DFT results

LaAl$_2$CmO$_6$ in Imm2, orthorhombic / r2SCAN / μ$_{Cm}$ 6.47 Bohr magnetons
silver tin selenide Ag$_4$SnSe$_5$ in I4/m, tetragonal, (001) surface, thickness t = 8.2 Å / HSE06 / WF 5.3 eV
Ca-Pt compound Ca$_4$Pt in Cmce, orthorhombic / r2SCAN+rVV10 / G-modulus 11.2 GPa / elastic modulus 28.9 GPa / transverse contraction ratio 0.29 / ρ 3.26 g/cc / inverse volume compressibility 22.7 GPa / elastic anisotropy (universal index) 0.66
H in Pa$\bar{3}$, cubic / r2SCAN+rVV10 / Bader volume averaged over H sites 11.0 Å3
bismuth copper sulfide BiCuS$_2$ in R$\bar{3}$m, rhombohedral / r2SCAN+rVV10 shifted to the HSE06 gap / real part of the refractive index at 589 nm with the electric field perpendicular to c 3.16 / index of refraction for c-polarized light (589 nm) 3.19
scheelite-type SrMoO$_4$, zinc substitutional on molybdenum, 1 out of 8 / HISS (remark: doubtful) / theoretical maximum gap around the Fermi energy 4.396 eV
yttrium magnesium indium sulfide YMgInS$_4$ in Imma, orthorhombic, nitrogen substitutional on sulfur, 8i site at (0.24, 0.25, 0.01) / r2SCAN with HSE06 band edges (remark: further charges may be stable) / ε(-1/+3) − E$_v$ 0.59 eV / E$_c$ − ε(-1/+3) 1.13 eV
lanthanum molybdenum nitride La$_2$MoN$_4$ in P2$_1$/c, monoclinic / r2SCAN / G-modulus 53.9 GPa / elastic modulus 141 GPa / transverse contraction ratio 0.31 / ρ 6.34 g/cc / inverse volume compressibility 122 GPa / elastic anisotropy (universal index) 0.32
Cd0.25Mg0.75Se in P63mc, random alloy / r2SCAN+rVV10 / formation energy per atom -1.3 eV per atom
scandium niobium ruthenium silicide Sc$_2$NbRu$_5$Si$_2$ in P4/mbm, tetragonal / r2SCAN (remark: metallic, and in good metals electrons carry most of the heat) / B/G 1.99 / longitudinal sound velocity v$_L$ 6.60 km s⁻¹ / speed of sound (transverse waves) 3.62 km s⁻¹ / mean sound velocity v$_m$ 4.04 km s⁻¹ / θ$_D$ 485 K / minimum lattice thermal conductivity κ$_{min}$ 1.3 W/(m K)
SrCdOS in P6$_3$mc, hexagonal, temp. 300 K / r2SCAN / κ$_{lat}$ 4.7 W/(m K) / isotopically pure lattice thermal conductivity 4.8 W/(m K) / lattice thermal conductivity at a grain size of 100 nm 3.2 W/(m K) / phonon thermal diffusivity 2.7 mm²/s / constant-volume volumetric heat capacity ρc_v 1.73 MJ/(m³ K) / heat-capacity-weighted anharmonic phonon linewidth as a percentage of frequency 2.5
zirconium vanadium carbide ZrV$_2$C$_2$ in Immm, orthorhombic / MACE-MPA-0 (machine-learned potential) / mean atomic volume 12 A^3/atom
tetragonal RbCrF3 perovskite in I4/mcm / r2SCAN+U / conduction-band effective mass 3.00 m₀
V-Al compound V$_{15}$Al in Pm$\bar{3}$m, cubic / r2SCAN / Fermi-level density of states 1.01 per eV per atom
Sc-Pt compound ScPt$_7$ in Fm$\bar{3}$m, cubic / r2SCAN / electronic density of states near the Fermi level (within about 0.2 eV) 1.020 states/eV per atom
CeMoO4Br in Pc / r2SCAN+U shifted to the HSE06 gap / theoretical E$_{onset}$ − E$_g$ 0.09 eV / photon energy at which the direct absorption coefficient reaches 10 μm⁻¹ 5.00 eV / direct-transition absorption coefficient α(589 nm) 0.00 per μm / η$_{max}$ of an ideal 0.5 μm thick solar cell (direct transitions only) 5.5 %
Ti$_3$O$_3$N$_2$ in Cmcm, orthorhombic / r2SCAN / electron effective mass for density of states calculations 1.6 m₀ / effective DOS N$_c$ (T = 300 K) 5.2e+19 cm⁻³ / energy difference between the first and second conduction bands 0.05 eV / hole mass 0.96 m₀ / DOS effective mass m*$_{DOS}$ (holes) 0.95 m₀ / valence-band effective DOS at 300 K 2.3e+19 cm⁻³
Zr-Au-Ga compound ZrAuGa in F$\bar{4}$3m, cubic, temperature: 300 / Boltzmann equation in r2SCAN / average κ$_L$ at 300 K (BTE, r2SCAN) 15.56 W/(m K) / r2SCAN BTE phonon thermal conductivity κ$_{ph}$ in the direction of poorest heat conduction at 300 K 15.56 W/(m K) / max/min LTC anisotropy at 300 K (DFT-r2SCAN + BTE) 1.00 / average phonon linewidth-to-frequency ratio at 300 K from the Boltzmann transport equation with r2SCAN 0.58 % / fraction of the phonon thermal conductivity carried by interband tunneling at 300 K (r2SCAN BTE) 0.72 %
I4/mcm Zr2Ni(101) on P3121 Te(10-10) / r2SCAN+rVV10 (remark: this method failed a lab check: work of separation) / W$_{sep}$ 3.21 J/m^2
iron cobalt silicide FeCo$_3$Si$_4$ in R3, rhombohedral, neutral silicon-on-iron antisite defect, 32-atom simulation cell / PBEsol / electronic density of states near the Fermi level (within about 0.4 eV) 0.370 states/eV per atom / M$_{tot}$ per cell 0.000 Bohr magnetons / largest local spin magnetic moment μ$_{spin}$ 0.000 Bohr magnetons
MgAlPO in Imm2, orthorhombic / r2SCAN+rVV10 / mean atomic volume 15 A^3/atom
Cu-Zn-Al compound Cu$_6$Zn$_8$Al in R$\bar{3}$, rhombohedral / r2SCAN / wavelength of the dip in R(λ) 430 nm / reflectivity at the dip wavelength 45 %
beta-BiFeO3 in Pnma / r2SCAN+U / C11 262 GPa / C12 135 GPa / C13 135 GPa / C22 270 GPa / C23 137 GPa / C33 281 GPa
Sr-Ag-Au-Ga compound Sr$_2$AgAu$_6$Ga in C2/m, monoclinic / r2SCAN / mean atomic volume 24 A^3/atom
Li$_2$AlO(BO$_3$) in P2$_1$/c, monoclinic / r2SCAN / electronic contribution to the dielectric constant 2.48 / ionic dielectric constant 3.06 / refractive index 1.57 / birefringence δ 0.053 / sub-gap reflectivity R 0.050 / electronic polarizability 6.38 Å³ per formula unit
Mo-Pd compound MoPd$_2$ in Cmcm, orthorhombic / PBEsol / mean atomic volume 15 A^3/atom
Y5ScCu4 in P4/mmm, (110) surface, 7.3 Å film / PBEsol / electronic density of states near the Fermi level (within about 0.2 eV) 1.157 states/eV per atom
m-HfO$_2$, magnesium-magnesium pair (Mg$_\text{Hf}$–Mg$_\text{Hf}$) / HSE06 (remark: Mg_Hf–Mg_Hf(-4) may not be converged) / metastable ε(-4/-3) − E$_v$ 1.86 eV / metastable E$_c$ − ε(-4/-3) 3.83 eV
cobalt boride CoB in Pnma, orthorhombic / TPSS / electronic density of states near the Fermi level (within about 0.2 eV) 0.203 states/eV per atom / energy relative to the Cmcm phase -24.39 meV per atom
Sr-Pd-Au compound Sr$_2$Pd$_3$Au$_4$ in Fmmm, orthorhombic / r2SCAN / Fermi-level density of states 0.30 per eV per atom
Sc-Pd-Bi compound Sc$_4$Pd$_{15}$Bi in P4/mmm, tetragonal / r2SCAN / mean net atomic charge of Sc from Bader analysis 1.67 e / mean net atomic charge of Pd from Bader analysis -0.49 e / mean net atomic charge of Bi from Bader analysis 0.70 e
thallium silver cobalt chloride TlAgCo$_2$Cl$_6$ in C2/c, monoclinic / r2SCAN+U+rVV10 / Bader volume averaged over Tl sites 29.9 Å3 / Bader volume averaged over Ag sites 20.1 Å3 / Bader volume averaged over Co sites 12.8 Å3 / Bader volume averaged over Cl sites 29.4 Å3